First-principles data

According to PET-OMat-S (machine-learned potential), hexagonal Ag5 Sr1 (space group P6/mmm) has a cell volume of 134.2 Å³, a number of atoms in the cell of 6 and a volume per atom of 22.36 Å³. According to r2SCAN meta-GGA, K4PbTe3 (space group I4/mcm) has a volume of the unit cell (32 atoms) of 1177 Å³. According to r2SCAN meta-GGA, tetragonal Au1 Rh1 Y2 (space group P4/mmm) has a volume of the unit cell (4 atoms) of 86.04 Å³ and a volume per atom of 21.51 Å³. At the SevenNet-l3i5 (machine-learned potential) level, rhombohedral Co1 Ge2 Si2 Zr1 (space group R3m) shows a unit cell volume (hexagonal axes, Z = 3) of 302.1 Å³. At the DFT (PBEsol) level, orthorhombic Fe1 Ge1 Ta1 (space group Pnma) shows a unit cell volume of 166.1 Å³ and a number of atoms in the cell of 12. According to HSEsol+SOC, BaZn2 (space group P6/mmm) has a cell volume (Z = 1) of 83.77 Å³. At the PET-OMat-S (machine-learned potential) level, tetragonal N1 Ni2 Si2 Sr1 (space group I4/mmm) shows a cell volume V of 176.4 Å³ and a number of formula units Z of 2. At the r2SCAN+U+rVV10 level, LiV3OF11 (space group P21) shows a unit cell volume of 377.0 Å³ and a number of formula units Z of 2. At the rVV10 level, PbCdS2 (space group P-6m2) shows a volume of the unit cell (Z = 2) of 255.0 Å³. At the r2SCAN meta-GGA level, orthorhombic Al2 Ga1 Sb3 (space group Imm2) shows a volume of the unit cell (Z = 2) of 351.2 Å³. At the PET-OMAD-S (machine-learned potential) level, hexagonal Si1 Sn1 (space group P6₃mc) shows a volume of the unit cell of 430.4 Å³ and a number of formula units Z of 8. According to PBEsol+SOC, cubic Au1 Mg1 Ti1 Zn1 (space group F4̄3m) has a volume of the conventional unit cell (16 atoms) of 258.3 Å³. At the MACE-MPA-0 (machine-learned potential) level, monoclinic Nb3 O8 Ti1 (space group P2/m) shows a unit cell volume (Z = 1) of 142.6 Å³. According to r2SCAN meta-GGA, SnPbGeCSi8 (space group P1) has a unit-cell volume (Z = 1) of 247.5 Å³. According to AM05, body-centered cubic Mo has a unit cell volume of 30.54 Å³, a number of atoms in the cell of 2 and a volume per atom of 15.27 Å³. At the r2SCAN meta-GGA level, tetragonal Cu6 Pt1 Rh1 (space group P4/mmm) shows a unit cell volume of 98.54 Å³, a number of atoms in the cell of 8 and a volume per atom of 12.32 Å³. At the DFT-LDA level, PdCo2Si6 (space group P-3m1) shows a cell volume (9 atoms) of 118.8 Å³ and a volume per atom of 13.21 Å³. According to r2SCAN meta-GGA, tetragonal Hf2 Sc1 Si2 (space group P4/mbm) has a unit-cell volume of 182.0 Å³ and a number of atoms in the cell of 10. According to r2SCAN+rVV10, trigonal Ni1 O6 Sr1 Te1 (space group P312) has a unit cell volume (9 atoms) of 117.3 Å³. According to r2SCAN meta-GGA, rhombohedral As1 Li1 Mn3 Te3 (space group R3m) has a unit cell volume (hexagonal axes) of 691.4 Å³ and a number of atoms in the cell of 24. At the MACE-MPA-0 (machine-learned potential) level, wurtzite ZnS (space group P63mc) shows a unit cell volume of 81.09 Å³ and a number of formula units Z of 2. According to r2SCANh, triclinic O12 Sc2 Se4 Sr1 (space group P1̄) has a unit cell volume of 286.9 Å³ and a number of formula units Z of 1. At the MACE-MPA-0 (machine-learned potential) level, rhombohedral Hf1 O6 Sn1 Zn2 (space group R3) shows a unit cell volume (hexagonal axes, Z = 3) of 357.4 Å³ and a volume per atom of 11.91 Å³. According to r2SCAN meta-GGA, monoclinic O7 Si2 Y2 (space group P2₁/m) has a unit cell volume (Z = 2) of 282.7 Å³. According to r2SCAN meta-GGA, orthorhombic Al2 Au5 Bi1 (space group Immm) has a unit cell volume of 315.0 Å³ and a number of atoms in the cell of 16. At the DFT (PBEsol) level, monoclinic ordered W₀.₄Mo₀.₆ (space group C2/m) shows a unit cell volume (10 atoms) of 154.6 Å³ and a volume per atom of 15.46 Å³. According to LAK, tetragonal Al1 Cu4 Ga1 Sc1 Ti1 (space group P4/mmm) has a unit cell volume of 115.7 Å³ and a number of atoms in the cell of 8. At the DFT (PBEsol) level, Ta2Te3 (space group P21/m) (remark: doubtful: the cell's symmetry or starting geometry may have kept it from a lower structure) shows a unit-cell volume (10 atoms) of 252.3 Å³ and a volume per atom of 25.23 Å³. According to r2SCAN+D3(BJ), trigonal Se (space group P3221) has a volume of the conventional unit cell (3 atoms) of 79.84 Å³. At the DFT (PBE) level, trigonal Ga1 In1 P1 Sb1 (space group P3m1) shows a volume of the conventional unit cell of 113.4 Å³, a number of atoms in the cell of 4 and a volume per atom of 28.34 Å³. At the r2SCAN meta-GGA level, monoclinic Gd2 O12 W3 (space group C2/c) shows a volume of the conventional unit cell (Z = 4) of 943.8 Å³. At the r2SCAN meta-GGA level, orthorhombic Au6 Mn1 Pd5 (space group Immm) shows a cell volume of 388.6 Å³ and a number of formula units Z of 2.